First-principles data

Within r2SCAN, FePaAsN (P4/nmm) is found to have a volume of 15.8 Å^3/atom.